DFT results

Crystal	Space group	Method	Ratio of the lowest phonon gap's upper edge to its lower by r2SCAN (1 if there is no gap)	Zero-point energy by r2SCAN [meV per atom]	Vibrational entropy at 298 K by r2SCAN [J/(mol K)]
CdCsP	Cmcm	r2SCAN, harmonic	1.95	21.9	146.4